Simulation summary

| Formula | Space group | System | Method | Energy relative to the ordered Pm structure [meV per atom] |
|---|---|---|---|---|
| BaBr4H2Sr | P1 | P1 order with 50% unlike pairs | PBEsol | 4.742 |